compound, functional, remark, thermal conductivity at 300 K [W/mK], k_e (T = 300 K) [W/mK], phonon contribution to the thermal conductivity at 300 K [W/mK]
melt-quenched amorphous tantalum-nitrogen (77 at.% Ta and 23 at.% N), r²SCAN, a learned potential made the glass; some cells are partly ordered; this method failed its lab check, 4.34, 3.83, 0.50